compound & symmetry & method & remark & energy of mixing from BaAuO2 and BaAgO2 in the C2/m structure [meV/atom] \\
\hline
Ba2AgAuO4 & C2/m & B1WC & doubtful: the cell and its end members may not have kept one structure & 54.67 \\